Calculated properties

Within DFT-PBEsol, Fe$_5$Co$_2$PdNi$_2$ in P4/mmm, tetragonal (remark: another spin order may be lower) is found to have a magnetic moment per formula unit of 18.64 μB.